B2 GaCo (Pm-3m) by DFT (PBEsol) → calculated band gap 0.00 eV
TaAs2 (C2/m) by DFT (r2SCAN) → rms vibrational amplitude of tantalum along a single axis at T = 0 K 0.026 Å, rms vibrational amplitude of arsenic along a single axis at T = 0 K 0.036 Å
LiBrO4·H2O (C2/c) by DFT (r2SCAN) → electron Fröhlich coupling constant 3.27, electron-polaron binding energy Eb 212 meV, m*_pol (electron) 1.8 m_e, effective LO phonon energy ħω_LO 62 meV
CdHgK4AsP (R3m) by DFT (r2SCAN) → E_form -0.44 eV atom⁻¹
Mg3Sr2 (Cmce) by DFT (r2SCAN) → ħω_p (intraband, unscreened) 3.59 eV, minimum unscreened ħω_p over polarizations 2.84 eV, first (lowest) plasmon energy 8.95 eV, localized surface plasmon resonance quality factor −ε1/ε2 at 633 nm 1.8, solar absorptivity of the opaque material 25 %, daylight transmission at 10 nm thickness 52 %
GaFeMn2 (P4/mmm), neutral manganese antisite on the iron site (Mn(Fe)), 32-atom cell by DFT (r2SCAN) (remark: doubtful: it relaxed to a cell whose proportions differ from the given one's by over 8%) → DOS within ~0.4 eV of EF 0.620 states/eV per atom, electron spin polarization in an energy window around EF -57.80 %, total spin moment per cell 74.72 μB, largest local spin magnetic moment μ_spin 3.490 μB
Bi2SbGaTe6, S substituting for Te (site 5 of 6) in a sheet, 1 in 12 by hybrid DFT (HSE06) → calculated ε(lowest unoccupied) − ε(highest occupied) 0.949 eV
VP2O7 (P21) by r2SCAN+U → B/G 1.69, longitudinal sound velocity 6.53 km/s, speed of sound (transverse waves) 3.75 km/s, average elastic wave velocity vm 4.17 km/s, Debye temperature 533 K, minimal lattice thermal conductivity (k_min) 1.4 W/(m K)
Hf4Si3GeS4 (I-42m) by r2SCAN+rVV10 → calculated band gap 0.00 eV
MnNiP2O7 (C2) by r2SCAN+U and HSE06 (remark: signs depend on the cell's orientation) → piezoelectric matrix element e34 (stress-charge form) -0.52 C/m2, piezoelectric matrix element e36 (stress-charge form) -0.48 C/m2
AgNbO3/SrSnO3 heterojunction grown on AgNbO3(001) by a dielectric-dependent hybrid + SOC → VBO (AgNbO3 relative to SrSnO3) 1.47 eV, calculated band gap of AgNbO3 2.26 eV, calculated band gap of SrSnO3 4.66 eV
Cu3SrO4 (Cmmm) by DFT (r2SCAN) → average on-site force constant of Sr 103 N/m, average on-site force constant of Cu 242 N/m, average on-site force constant of O 168 N/m
GaTi3H (Pm-3m) by DFT (r2SCAN) → average QTAIM atomic volume of Ti 12.4 Å³, average QTAIM atomic volume of Ga 22.9 Å³, average QTAIM atomic volume of H 5.5 Å³
La2MgGeO6 (R-3), (02-21) surface by DFT (r2SCAN) → E_surf 1.45 J m-2
CdHg3Te4 (R3m), at 2 GPa by hybrid DFT (HSE06) → calculated smallest valence-to-conduction band gap at the same k-point 0.332 eV
La3AsS2 (Immm) by DFT (PBEsol) → θD from elastic constants 305.9 K
AlW2Ti2ZrC4 (P63/mmc), (10-11) surface by DFT (r2SCAN) → E_surf 2.45 J m-2
EuRuTeO6 (P-31c) by hybrid DFT (HSE06) → calculated band gap 0.07 eV
As2O3 (P21), (001) surface, outermost layer As, subsurface O, AsO and O, from the bulk band edges by r2SCAN+rVV10 → surface ionization potential 6.08 eV
PtPdNiMn (Pmmm) by DFT (r2SCAN) → unsigned on-site spin magnetic moment (Mn, w/ SOC) 3.96 μB, unsigned on-site spin magnetic moment (Ni, w/ SOC) 0.86 μB, unsigned on-site spin magnetic moment (Pd, w/ SOC) 0.32 μB, unsigned on-site spin magnetic moment (Pt, w/ SOC) 0.32 μB, total ms (with SOC) 5.36 μB per formula unit
InLuSi2O7 (C2) by sX-LDA → calculated smallest valence-to-conduction band gap at the same k-point 5.176 eV
Rh3IrZr4As4 (P-43m) by DFT (PBEsol) → lowest zone-center optical phonon frequency (negative if imaginary) 120.4 cm⁻¹, ne − no 0.000
cubic BAs (F-43m) by DFT (r2SCAN) → maximum phonon frequency 737 cm⁻¹, maximum ωLO(Γ) 699 cm⁻¹, arithmetic mean of the phonon frequencies 439 cm⁻¹, Debye temperature from the first moment of the phonon density of states 843 K, max. phononic bandgap width 296 cm⁻¹, energy of zero-point lattice vibrations 81.7 meV/atom; vs experiment: zone-centre LO phonon 714 cm⁻¹ (zinc blende, Raman scattering), Debye temperature 800 K (zincblende)
AlPt2Pd3 (Cmmm) by DFT (r2SCAN) → ρ × λ (worst axis) 13.0 ×10⁻¹⁶ Ω m²
LiNaTa2Se6 (Amm2) by DFT (PBEsol) → E_form -0.61 eV atom⁻¹
Al2GaTi3 (C2/m), (100) surface, 12.6 Å film by DFT (PBEsol) → E_surf 2.28 J m-2
Zn7CdSe8 (F-43m), native selenium interstitial (Se(i)) by r2SCAN with HSE06 band edges → PL FWHM (300 K, electron capture, initial charge +1) 0.30 eV
YBa3As3 (P21/c) by r2SCAN+rVV10 → E_form -1.42 eV atom⁻¹
Au2AsPS8 (C2) by DFT (PBEsol) → electron band mass 0.79 m_e
Cu4Sr3As4 (P-3m1), barium-on-strontium substitution (Ba(Sr)) (site 2 of 2), 1 in 9 by DFT (r2SCAN) → substitution energy E_sub 0.26 eV
GaCo2LiSe4 (I-42m) by PBEsol+U → electron band mass 1.84 m_e
Ga2Co3Er (P6/mmm) by DFT (r2SCAN) → modulus of rigidity 62.3 GPa, modulus of elasticity 162 GPa, Poisson's ratio (μ) 0.30, ρ 9.20 g/cm³, hydrostatic bulk modulus 137 GPa, universal elastic anisotropy index 0.05